Computed values

Compound; Space group; Method; Remark; Result
antifluorite Be₂C; -; r2SCAN+rVV10; -; "volume of the unit cell (Z = 4) 81.00 Å³; volume per atom 6.750 Å³"
Ni₃In₂Sn; P6/mmm; HISS; -; unit cell volume (Z = 1) 99.91 Å³
Cs2KHSe2O8; C2/m; r²SCAN; -; "unit cell volume 512.4 Å³; number of formula units Z 2"
MoAl; Pmma; GGA-PBEsol; -; unit-cell volume (4 atoms) 59.90 Å³
Ba₅Pd₆; Cmmm; r²SCAN; -; "unit-cell volume 644.4 Å³; number of formula units Z 2; volume per atom 29.29 Å³"
Co₂PtO₅; C2/c; r²SCAN; -; "cell volume V 307.5 Å³; number of atoms in the cell 32"
C₁₆H₁₂Cl₂O₂; P1̄; r2SCAN+rVV10; -; unit cell volume (64 atoms) 621.4 Å³
RbLaO2; R-3m; PET-OMAD-S (machine-learned potential); -; "conventional cell volume (hexagonal axes) 230.5 Å³; number of atoms in the cell 12; volume per atom 19.21 Å³"
Cs₃Sr₂Cl₇; I4/mmm; r2SCAN+rVV10; -; "unit-cell volume (24 atoms) 888.5 Å³; volume per atom 37.02 Å³"
Fe3MnNi2B6; Amm2; GGA-PBE; -; cell volume (Z = 2) 194.7 Å³
Ba₄RhP; C2/m; GGA-PBEsol; -; "unit cell volume 543.0 Å³; number of atoms in the cell 12; volume per atom 45.25 Å³"
ZrNbAl₄; P6/mmm; GGA-PBEsol; -; "unit-cell volume (6 atoms) 101.1 Å³; volume per atom 16.85 Å³"
Cs₃Hg₂SnBi; P2₁/m; r²SCAN; -; volume of the conventional unit cell (14 atoms) 652.3 Å³
KMn(CO3)F; P-6c2; r²SCAN; -; cell volume (Z = 2) 191.0 Å³
BaCuIn3; Pm-3m; HSE; -; volume of the unit cell (Z = 1) 142.0 Å³
Mg₃AuAl₃Si₂; P6̄2m; TM; -; conventional cell volume (Z = 1) 154.6 Å³
klockmannite CuSe; -; r²SCAN; -; "cell volume V 239.4 Å³; number of atoms in the cell 12"
LaAl; Cmcm; HSEsol; -; "volume of the unit cell 414.2 Å³; number of formula units Z 8"
C₂H₆Mg; P2₁/c; rVV10; -; "volume of the conventional unit cell 307.6 Å³; number of formula units Z 4"
Ti₃CuAl₂; P2/m; MACE-MPA-0 (machine-learned potential); -; "unit-cell volume (Z = 1) 93.63 Å³; volume per atom 15.60 Å³"
Ba₂HgO₃; R3̄m; r2SCAN+rVV10; -; unit-cell volume (hexagonal axes, Z = 3) 401.8 Å³
Ga₆NP₄As; P3m1; r²SCAN; -; volume of the conventional unit cell (12 atoms) 229.9 Å³
AlGa₅As₆; Cm; GFN1-xTB (tight binding); -; "cell volume V (Z = 2) 567.9 Å³; volume per atom 23.66 Å³"
GeSi₄C; P3m1; LAK; -; "unit-cell volume 105.9 Å³; number of formula units Z 1"
GaAl2N3; P3m1; SevenNet-l3i5 (machine-learned potential); -; "unit cell volume 65.93 Å³; number of formula units Z 1"
IrB₂; Pmmn; r²SCAN; -; "cell volume 57.12 Å³; number of formula units Z 2"
Zr₂AlN MAX phase; -; HSE; -; "volume of the conventional unit cell 129.8 Å³; number of formula units Z 2; volume per atom 16.22 Å³"
Pb2BiVO6; P4/mmm; GGA-PBEsol; not the ground state; volume of the unit cell (Z = 1) 140.1 Å³
In4PBi2Sb; P-4m2; HSE; -; "cell volume 272.3 Å³; number of formula units Z 1"
SnZnSSe; P2/m; AM05; -; "unit cell volume 171.0 Å³; number of atoms in the cell 8; volume per atom 21.38 Å³"
Au₄Ga; I4̄2m; r²SCAN; -; "cell volume 188.9 Å³; number of formula units Z 2"
Mg₂Zn₄S₅Te; P3; r2SCANh+SOC; -; "conventional cell volume 263.2 Å³; number of atoms in the cell 12"